Simulation summary

Formula & Symmetry & System & Method & Remark & Result & experimental value \\
\hline
HfTi$_2$Nb$_4$Mo & R$\bar{3}$m, rhombohedral & - & DFT-PBEsol & - & density ρ 8.90 g/cm^3; energy above the convex hull of competing phases 36 meV per atom; N(E$_F$) 1.39 per eV per atom & - \\
Ti$_2$Nb$_2$Cu$_3$ & P3m1, trigonal & - & DFT-PBEsol & - & cell volume per atom 14.4 Å³ per atom & - \\
Y$_6$P$_2$TeSe$_3$ & C2/m, monoclinic & - & DFT-r2SCAN & - & average QTAIM charge of Y 1.74 e; average QTAIM charge of P -2.15 e; average QTAIM charge of Te -1.46 e; average QTAIM charge of Se -1.56 e & - \\
Tl2Zn3TcF12 & R-3m & - & DFT-r2SCAN & - & n-type DOS effective mass 8.7 m0; 300 K effective density of conduction-band states N$_C$ 6.4e+20 cm^-3; energy separation to the next conduction band of the same spin 0.05 eV; spin splitting between the conduction band edges 1.16 eV; effective hole mass 21 m0; hole density-of-states effective mass 19 m0 & - \\
C$_{12}$H$_{20}$Ge$_2$O$_2$ & P2$_1$/c, monoclinic & - & r2SCAN+rVV10 & - & energy separation between the two highest valence bands 0.00 eV & - \\
LaAl4Si3 & C2/m & - & DFT-r2SCAN & - & density ρ 3.32 g/cm^3; energy above the convex hull of competing phases 88 meV per atom; crystal binding energy relative to isolated atoms 4.24 eV per atom; N(E$_F$) 0.31 per eV per atom & - \\
GdVOSe$_2$ & C2/m, monoclinic & - & DFT-r2SCAN & - & formation enthalpy -2.13 eV per atom & - \\
MoAl$_5$ & R$\bar{3}$c, rhombohedral & (10$\bar{1}$1) slab, top layer Al, then Mo & DFT-r2SCAN & - & workfunction 4.29 eV & - \\
KNb(PO$_4$)$_2$ & C2/c, monoclinic & - & DFT-HSE06 & - & calculated VBM–CBM gap 4.33 eV & - \\
Au$_2$ZnAl$_2$ & Pmmn, orthorhombic & - & DFT-r2SCAN & - & CIE L* 82; CIE 1976 a* coordinate -2; b* value 4; C* (CIELAB color) 4 & - \\
YPt5Si2 & Immm & - & DFT-r2SCAN & - & Y 4d PDOS at E$_F$ (states/eV/Y atom) 0.41; Pt 5d PDOS at E$_F$ (states/eV/Pt atom) 0.32; Si 3p PDOS at E$_F$ (states/eV/Si atom) 0.27 & - \\
CaZrN$_2$ & R$\bar{3}$m, rhombohedral & - & DFT-r2SCAN & - & κ$_{ph}$,a (300 K, r2SCAN BTE) 14.68 W/mK; lattice thermal conductivity along the b axis at 300 K (BTE, r2SCAN) 14.68 W/mK; phonon thermal conductivity along the c axis at 300 K from r2SCAN Boltzmann transport calculations 8.62 W/mK; phonon MFP at 50% of cumulative κ$_L$ at 300 K from the Boltzmann transport equation with r2SCAN 20.9 nm; r2SCAN-BTE orientationally averaged lattice thermal conductivity at 300 K in the isotopically pure limit 12.98 W/mK; fractional four-phonon contribution to the inverse lifetime of heat-carrying phonons at 300 K from Boltzmann transport theory at the r2SCAN level 8.4 % & - \\
V$_4$SiC$_2$As & P$\bar{6}$m2, hexagonal & - & DFT-r2SCAN & - & wavelength of the dip in R(λ) 420 nm; R at the reflectance dip 41 % & - \\
hexagonal Ti$_2$AlC (0001)/cubic C (100), fit 2 & - & - & r2SCAN+rVV10 & - & minimum interfacial distance 2.20 Å; interface dipole (ID) -0.398 eV & - \\
Mg$_2$SiO$_4$ & P$\bar{3}$m1, trigonal & - & DFT-HSE06 & - & high-frequency dielectric constant 2.66; index of refraction 1.63; refractive index anisotropy (Δn) 0.023; below-gap reflectance 0.058; electronic part of the polarisability (α$_{el}$) 6.21 Å³ per formula unit & Mg2SiO4 (forsterite, Pnma): size of the birefringence 0.035 (at 589 nm, gamma minus alpha); Mg2SiO4 (olivine): refractive index 1.651 (at 589 nm, mean index) \\
SrGa2As2 & P2/m & temperature: 300, bands: hse06, carriers: electrons, doping: 18 & AMSET without the carriers' screening of phonons (r2SCAN's bands fitted to HSE06's, with spin-orbit coupling) & - & S (AMSET, n-type, 10¹⁸ cm⁻³, 300 K) -241 uV/K; AMSET power factor at 300 K and optimal electron doping 5.5 μW/(cm K²); AMSET power factor at 300 K and optimal electron doping along the most favourable axis 11.6 μW/(cm K²); AMSET peak σS² along the most favourable axis divided by σS² along the least favourable axis at equal n-type doping and 300 K 5.5; ZT at optimal n-type doping (T = 300 K, assumed κ$_L$) 0.15 & - \\
Sr$_4$LaCo$_5$O$_{15}$ & C2, monoclinic & - & r2SCAN+U & - & magnetic moment per atom 0.00 μ_B/atom & - \\
Y4Rh3Ir & P4/mmm & - & DFT-r2SCAN & - & real dielectric function ε$_1$(633 nm) -6.3; Im(ε) at 633 nm 9.3 & - \\
HfPd$_{14}$Ag & P4/mmm, tetragonal & neutral vacant Pd site ($\mathrm{Va_{Pd}}$) (site 1 of 5), 32-site supercell & mBEEF & - & DOS near E$_F$ (about ±0.4 eV) 1.012 states/eV per atom & - \\
Na$_2$Ba$_3$HgAs$_2$S$_2$ & P$\bar{3}$m1, trigonal & - & DFT-HSE06 & - & calculated smallest valence-to-conduction band separation at the same k-point 1.80 eV; calculated energy gap including spin-orbit interaction 1.42 eV & - \\
Y6PdZn5 & Immm & (011) surface, ending in Zn over Y and Zn & DFT-r2SCAN & - & workfunction 3.56 eV & - \\
Pd$_4$Pt$_2$B & Fddd, orthorhombic & - & DFT-r2SCAN & metallic, and in good metals electrons carry most of the heat & Pugh's ratio B/G 5.25; v$_l$ 4.20 km/s; speed of sound (transverse waves) 1.64 km/s; average elastic wave velocity v$_m$ 1.85 km/s; Θ$_D$ 228 K; minimum phonon thermal conductivity 0.71 W/mK & - \\
Tl$_2$Pa$_2$Se$_5$ & Cmce, orthorhombic & - & DFT-HSE06 & - & calculated smallest valence-to-conduction band separation at the same k-point 1.23 eV & - \\
TaMoGe2Si2 & C2/m & - & optB88-vdW & - & DOS near E$_F$ (about ±0.2 eV) 0.294 states/eV per atom & - \\
TiNb2Sn & P4/mmm & - & DFT-r2SCAN & - & shortest Nb–Nb bond length 2.83 Å; distance between the nearest titanium and tin atoms 2.83 Å & - \\
Nd$_2$SnS$_5$ & Pbam, orthorhombic & temp. 600 K & DFT-r2SCAN & - & lattice thermal conductivity along the a axis 0.99 W/mK; lattice thermal conductivity along the b axis 1.3 W/mK; κ$_L$,c 2.0 W/mK & - \\
TiPoO4 & Cmc21 & - & HSEsol & - & cell volume per atom 12.2 Å³ per atom & - \\
Tl$_2$MnZr$_2$S$_6$ & C2/m, monoclinic & - & r2SCAN+rVV10 & - & n-type DOS effective mass 3.1 m0; 300 K effective density of conduction-band states N$_C$ 1.3e+20 cm^-3; energy separation to the next conduction band of the same spin 0.02 eV; effective hole mass 1.4 m0; hole density-of-states effective mass 3.1 m0; N$_v$ at 300 K 1.4e+20 cm^-3 & - \\
Cu$_2$ZnSiSe$_4$ & I$\bar{4}$2m, tetragonal & - & DFT-HSE06 & - & calculated VBM–CBM gap 1.57 eV & Cu2ZnSiSe4 (wurtz-stannite, Pmn21): band gap 2.15 eV (indirect, E perpendicular to c, extrapolated to 0 K) \\
layered hexagonal MgMoN$_2$ & - & uniaxially strained by -2% along [0001] & DFT-r2SCAN & - & wavenumber of the lowest-lying optical phonon at the Brillouin zone centre (negative if imaginary) 131.5 cm^-1; direction-averaged lattice contribution to the thermal conductivity at 300 K 59.03 W/mK; phonon thermal conductivity perpendicular to the c-axis at 300 K 70.25 W/mK; lattice thermal conductivity κ$_L$ along c at 300 K 36.60 W/mK; directionally averaged lattice thermal conductivity at 300 K without isotope scattering 73.56 W/mK & - \\
PbCuScSe$_3$ & Cmcm, orthorhombic & - & r2SCAN shifted to the HSE06 gap & - & n(0) 3.25; high-frequency dielectric constant 10.5; RI at 589 nm 3.89; birefringence in the long-wavelength limit 0.120; Δn(589 nm) 0.239; direct absorption onset at α = 1 μm⁻¹ 1.97 eV & - \\
BaCaS$_2$ & Fd$\bar{3}$m, cubic & - & DFT-r2SCAN & - & density ρ 3.60 g/cm^3; energy above the convex hull of competing phases 52 meV per atom; crystal binding energy relative to isolated atoms 4.90 eV per atom & - \\